Computed values

Calculations on LaBi2Te2I5 in Pm with HSE06 with spin-orbit coupling yield an energy gap Eg from the HSE06 hybrid functional with spin–orbit interaction of 0.50 eV, a HSE06 spin splitting at the valence band maximum of 193 meV, a Rashba spin-orbit coupling parameter at the top of the valence band in HSE06 of 2.10 eV Å, a HSE06 share of the spin texture along one axis near the VBM of 58 %, a HSE06-calculated overall uniaxial share of spin polarisation at the valence band edge of 56 % and a spin splitting at the bottom of the conduction band with the HSE06 hybrid functional of 276 meV.

With LDA, we obtain for C2SiTi in P3m1 a mh* (harmonic average over directions) of 0.368 mₑ.

Calculations on ScZrCr4 in P-3m1 with r²SCAN yield a calculated density of 5.49 g/cm^3, a decomposition energy ΔEd (compound minus competing phases) of 144 meV/atom, a cohesion energy of 3.80 eV atom⁻¹ and a total density of states (TDOS) at EF of 0.88 per eV per atom.

Calculations on AlInMgTe4 in I-4 with r2SCAN+rVV10 yield a calculated density of 4.72 g/cm^3, a decomposition energy ΔEd (compound minus competing phases) of 1 meV/atom and a cohesion energy of 3.25 eV atom⁻¹.